Computed values

With r²SCAN, we obtain for LaHfNbO6 (P-31c, trigonal) a constant-volume heat capacity at 50 K of 36.0 J/(mol K), a constant-volume heat capacity at 100 K of 77.4 J/(mol K), a constant-volume heat capacity at 200 K of 140.4 J/(mol K), a constant-volume heat capacity at 298 K of 174.6 J/(mol K), a constant-volume heat capacity at 600 K of 208.8 J/(mol K) and a constant-volume heat capacity at 1000 K of 218.7 J/(mol K).
With PBEsol+DMFT, we obtain for HfTa2TiN2 (Pm, monoclinic) an electronic specific heat coefficient of 4.566 mJ/(mol K²).
Calculations on NbV2Fe3 (P4/mmm) with r²SCAN yield a ΔE_hull of 88 meV atom⁻¹, a cohesive energy per atom of 4.98 eV atom⁻¹, an electronic DOS g(E_F) of 0.74 per eV per atom, an unrenormalised electronic heat capacity coefficient of 10.44 mJ/(mol K²) and a crystallographic density D_x of 7.54 g/cm3.
Calculations on BaSc2S4 (Cmcm, orthorhombic) with r²SCAN yield a S_vib at 50 K of 16.8 J/(mol K), a S_vib at 100 K of 61.6 J/(mol K), a S_vib at 200 K of 146.3 J/(mol K), a S_vib at 298 K of 207.9 J/(mol K), a S_vib at 600 K of 324.8 J/(mol K) and a S_vib at 1000 K of 412.3 J/(mol K).
Calculations on Rh4PdPt8 (C2/m, monoclinic) with r²SCAN yield a ΔE_hull of 7 meV atom⁻¹, a cohesive energy per atom of 5.51 eV atom⁻¹, an electronic DOS g(E_F) of 1.30 per eV per atom, an unrenormalised electronic heat capacity coefficient of 39.8 mJ/(mol K²), a crystallographic density D_x of 17.86 g/cm3 and a formation energy E_f calculated with spin–orbit coupling (SOC) of -0.028 eV atom⁻¹.
With r²SCAN, we obtain for V4Mn5Al (P4/mmm, tetragonal) a cohesive energy per atom of 4.10 eV atom⁻¹, an electronic DOS g(E_F) of 0.49 per eV per atom, an unrenormalised electronic heat capacity coefficient of 11.6 mJ/(mol K²) and a crystallographic density D_x of 6.18 g/cm3.
Calculations on Ca3Pt2Zn2P4 (P-3m1, trigonal) with r²SCAN yield a ΔE_hull of 23 meV atom⁻¹, a cohesive energy per atom of 4.17 eV atom⁻¹, an electronic DOS g(E_F) of 0.23 per eV per atom, an unrenormalised electronic heat capacity coefficient of 6.1 mJ/(mol K²), a crystallographic density D_x of 5.90 g/cm3 and a formation energy E_f calculated with spin–orbit coupling (SOC) of -1.055 eV atom⁻¹.
Calculations on Cu3(P2O7)2 (P21/c, monoclinic) with r²SCAN yield a ΔE_hull of 57 meV atom⁻¹, a cohesive energy per atom of 4.83 eV atom⁻¹, an electronic DOS g(E_F) of 0.12 per eV per atom, an unrenormalised electronic heat capacity coefficient of 5.9 mJ/(mol K²) and a crystallographic density D_x of 3.47 g/cm3.
With PBEsol+DMFT, we obtain for Co2Ga2Ge (P-3m1) an electronic specific heat coefficient of 9.655 mJ/(mol K²).
Calculations on LaAlTe2 (Pm) with r2SCAN+rVV10 yield a S_vib at 50 K of 22.4 J/(mol K), a S_vib at 100 K of 63.2 J/(mol K), a S_vib at 200 K of 121.2 J/(mol K), a S_vib at 298 K of 158.8 J/(mol K), a S_vib at 600 K of 227.2 J/(mol K) and a S_vib at 1000 K of 277.6 J/(mol K).
With PBEsol+DMFT, we obtain for the (100) surface of HfRuSi (Pnma) (6.4 Å film) an electronic specific heat coefficient of 5.814 mJ/(mol K²).
Calculations on InSn3Se6 (P21/m) with r2SCAN+rVV10 yield a ΔE_hull of 99 meV atom⁻¹, a cohesive energy per atom of 3.34 eV atom⁻¹, an electronic DOS g(E_F) of 0.11 per eV per atom, an unrenormalised electronic heat capacity coefficient of 2.6 mJ/(mol K²), a crystallographic density D_x of 5.82 g/cm3 and a formation energy E_f calculated with spin–orbit coupling (SOC) of -0.408 eV atom⁻¹.